Computed values

tetragonal Cu3In3SiSe8 (P-4) by PET-OMAD-S (machine-learned potential) -> atomic volume 24.1 Å³/atom
monoclinic Zn2ScAsO6 (C2/c) by DFT-r2SCAN -> electron effective mass along a direction 18° from [10−1] 0.36 m0, effective electron mass in the b direction 0.38 m0, electron effective mass along a direction 13° from [101] 0.42 m0